Computed values

Q: What does PBE give for face-centered cubic Ir?
A: The volume of the conventional unit cell (4 atoms) is 57.68 Å³ and the volume per atom is 14.42 Å³.